Calculated properties

rigid-ion Morse (force field) run on SnZrSr₂O₆ (space group I4/m) finished: unit cell volume = 275.0 Å³, number of atoms in the cell = 20
r2SCAN run on barium zirconium selenide (space group Pm3̄m) finished: volume of the unit cell = 145.5 Å³, number of formula units Z = 1, volume per atom = 29.10 Å³
PBEsol run on Al₃BSb₄ (space group Amm2) finished: unit-cell volume = 419.1 Å³, number of atoms in the cell = 16
r2SCAN run on Al₂Ni₃Gd (space group P6/mmm) finished: volume of the conventional unit cell (Z = 1) = 88.80 Å³, volume per atom = 14.80 Å³
rev-vdW-DF2 run on rock-salt stannous telluride finished: unit cell volume (Z = 4) = 267.9 Å³
r2SCAN run on MgCuYTe₃ (space group R3m) finished: unit-cell volume (hexagonal axes) = 541.3 Å³, number of atoms in the cell = 18
PBEsol run on Ni₃CoPd₂Ir₂Si₄ (space group Fmm2) finished: cell volume V (Z = 4) = 586.9 Å³
r²SCAN+rVV10 run on CoAg₄S₃ (space group P2₁/c) finished: conventional cell volume = 1144 Å³, number of formula units Z = 8